Computed values

Task: estimate the DFT (PBEsol) result for Al2Y [I4/mmm].
Answer: lowest q = 0 optical phonon frequency ν_opt (minus sign if imaginary) 165.4 cm-1

Task: estimate the DFT-LDA result for HfZr2Cu [P4/mmm] (+1.6% biaxial strain in the (001) plane, other dimensions held).
Answer: lowest q = 0 optical phonon frequency ν_opt (minus sign if imaginary) 90.72 cm-1

Task: estimate the SOGGA result for zinc monoselenide (ZnSe) (ε_[001] = +3%, uniaxial).
Answer: lowest q = 0 optical phonon frequency ν_opt (minus sign if imaginary) 209.2 cm-1

Task: estimate the DFT (PBEsol) result for W2PtPd3 [Pmm2].
Answer: lowest q = 0 optical phonon frequency ν_opt (minus sign if imaginary) 79.71 cm-1

Task: estimate the MACE-MPA-0 (machine-learned potential) result for La2RhC [Immm, No. 71].
Answer: lowest q = 0 optical phonon frequency ν_opt (minus sign if imaginary) 44.58 cm-1

Q: What does HSE06+D3 give for HfSeH2 [R-3m, No. 166] (-1% (0001) biaxial strain)?
A: The lowest q = 0 optical phonon frequency ν_opt (minus sign if imaginary) is 46.50 cm-1.

Q: What does r2SCAN meta-GGA give for In4NAs2P [P3m1, No. 156]?
A: The lowest q = 0 optical phonon frequency ν_opt (minus sign if imaginary) is 34.78 cm-1.

Task: estimate the MACE-MPA-0 (machine-learned potential) result for B19 MoIr ((001) plane strained biaxially by +2%, remaining dimensions unchanged).
Answer: lowest q = 0 optical phonon frequency ν_opt (minus sign if imaginary) 97.57 cm-1

Q: What does DFT (PBEsol) give for GaBP2 [P-4m2]?
A: The lowest q = 0 optical phonon frequency ν_opt (minus sign if imaginary) is 161.1 cm-1, the direction-averaged lattice contribution to the thermal conductivity at room temperature is 79.17 W/(m·K), the lattice thermal conductivity perpendicular to the c axis at room temperature is 87.46 W/(m·K), the c-axis phonon thermal conductivity κph at room temperature is 62.60 W/(m·K) and the directionally averaged lattice thermal conductivity at room temperature without isotope scattering is 86.60 W/(m·K).

Task: estimate the r2SCAN meta-GGA result for ordered AlP0.5As0.25Sb0.25 [R3m, No. 160].
Answer: lowest q = 0 optical phonon frequency ν_opt (minus sign if imaginary) 55.32 cm-1, direction-averaged lattice contribution to the thermal conductivity at room temperature 31.65 W/(m·K), lattice thermal conductivity perpendicular to the c axis at room temperature 40.34 W/(m·K) and directionally averaged lattice thermal conductivity at room temperature without isotope scattering 31.93 W/(m·K)

Q: What does PET-OMat-S (machine-learned potential) give for Lu4SnC2Sb [P-6m2, No. 187]?
A: The lowest q = 0 optical phonon frequency ν_opt (minus sign if imaginary) is 35.48 cm-1.

Task: estimate the DFT (PBEsol) result for AgCu2I4 [P-42m, No. 111] ((001) plane strained biaxially by +2.4%, remaining dimensions unchanged).
Answer: lowest q = 0 optical phonon frequency ν_opt (minus sign if imaginary) 43.89 cm-1

Task: estimate the r2SCAN meta-GGA result for In3AsO4 [P6_3, No. 173].
Answer: lowest q = 0 optical phonon frequency ν_opt (minus sign if imaginary) 40.08 cm-1, relative permittivity εr (electronic contribution, averaged over directions) 6.311 and mean long-wavelength refractive index 2.512

Task: estimate the r2SCAN meta-GGA result for TlPbGaCl6 [P3, No. 143].
Answer: lowest q = 0 optical phonon frequency ν_opt (minus sign if imaginary) 17.64 cm-1

Task: estimate the PET-OMAD-S (machine-learned potential) result for ZrAu4Zn3 [P4/mmm].
Answer: lowest q = 0 optical phonon frequency ν_opt (minus sign if imaginary) 28.29 cm-1

Q: What does PET-OMAD-S (machine-learned potential) give for Ge2Sn2S3Se [R3m]?
A: The lowest q = 0 optical phonon frequency ν_opt (minus sign if imaginary) is 44.52 cm-1.